Simulation summary

Crystal	Symmetry	Method	Result
ordered Sn0.5Ge0.5Se	Pmn21, orthorhombic	r2SCAN+rVV10	cell volume 202.6 Å³; number of atoms in the cell 8
Ru4AlSn3	Im-3m, cubic	PET-OMAD-S (machine-learned potential)	cell volume 247.4 Å³; number of formula units Z 2; volume per atom 15.46 Å³
NbTa2C3	P-3m1, trigonal	GGA-PBEsol	cell volume 131.8 Å³; number of formula units Z 2
CsLiCdSe2	I-4m2	HSE06	cell volume (Z = 2) 290.0 Å³; volume per atom 29.00 Å³
Bi3Ge5O12(BO3)(TeO3)	P1, triclinic	r2SCANh	cell volume 411.3 Å³; number of atoms in the cell 28
Sr3AuPO2	Cmme, orthorhombic	r²SCAN	cell volume (28 atoms) 607.0 Å³
K5Sr2As3	I4/mmm, tetragonal	GGA-PBE	cell volume (Z = 2) 735.6 Å³
AgSnSb	Pbca, orthorhombic	PET-MAD-S 1.6 (machine-learned potential)	cell volume 604.5 Å³; number of formula units Z 8; volume per atom 25.19 Å³
VBO4	C2221, orthorhombic	r2SCAN+U	cell volume 327.1 Å³; number of atoms in the cell 24
Fe2PtPd3Ni2	Amm2, orthorhombic	GGA-PBEsol	cell volume 208.1 Å³; number of formula units Z 2; volume per atom 13.01 Å³
Dion–Jacobson layered perovskite RbCa2Ta3O10	-	r2SCAN+rVV10	cell volume 227.4 Å³; number of atoms in the cell 16; volume per atom 14.21 Å³
SrZnO2	R-3m	PBEsol+D3(BJ)	cell volume (hexagonal axes, Z = 3) 217.2 Å³